## paramelaconite (Cu4O3), -0.8% biaxial strain in the (110) plane
r²SCAN results
perpendicular strain ε⊥ along the (110) normal: 1.436 %